Computed values

Formula, Symmetry, System, Functional, Result
CeTeF, "P4/nmm, no. 129", -, PBEsol, unit cell dimension a 4.148 Å; c lattice constant 7.575 Å; D_calc 7.304 g/cm3; average nearest-neighbour interatomic distance 2.768 Å; mean separation ⟨d⟩ between tellurium and its 13 closest neighbors 3.403 Å
Zr5NbC6, C2/m, "N substituting for C (site 2 of 2), 1 in 18", r²SCAN, unit cell dimension a 5.710 Å; lattice constant b 9.890 Å; c lattice constant 5.714 Å; mean distance between the dopant and its 6 nearest neighbours 2.340 Å; relative variation of the volume per atom -0.343 %